- Pu2NaCs3Cl9 [P-3m1]: r²SCAN+rVV10 volume of the conventional unit cell (Z = 1) 488.0 Å³
- HfV2Ag2 [Cmcm]: HSE conventional cell volume (Z = 4) 339.1 Å³, volume per atom 16.95 Å³
- diaspore (AlO2H) [Pnma]: r²SCAN conventional cell volume 117.8 Å³, number of formula units Z 4
- WZnO4 [Cmcm]: r²SCAN+U cell volume V 317.5 Å³, number of formula units Z 4, volume per atom 13.23 Å³
- Sn2SSe [Amm2]: rev-vdW-DF2 unit cell volume 203.9 Å³, number of formula units Z 2
- Bi2Mg2AsP [C2]: SCAN+rVV10 cell volume V 318.8 Å³, number of formula units Z 2
- Na2Be4(B2O5)(BO3)2 [P1]: GGA-PBE cell volume (168 atoms) 1662 Å³, volume per atom 9.890 Å³
- In2SiS [P-4m2]: MS1 cell volume V 110.3 Å³, number of atoms in the cell 4
- Bi3Ga4As [R3m]: PET-OMAD-S (machine-learned potential) unit cell volume (hexagonal axes, Z = 3) 703.8 Å³
- HgPrCsSe3 [Cmcm]: HSEsol unit-cell volume (Z = 4) 776.2 Å³, volume per atom 32.34 Å³
- GaFeMnNb [P-43m]: MACE-MPA-0 (machine-learned potential) volume of the conventional unit cell 219.0 Å³, number of atoms in the cell 16
- Zn3HgCdTe5 [R3m]: HSE volume of the conventional unit cell (hexagonal axes, 30 atoms) 944.8 Å³